Simulation summary

RbPu₂F₇ (space group Cmmm)
functional: r²SCAN
ΔH_f: -3.87 eV per atom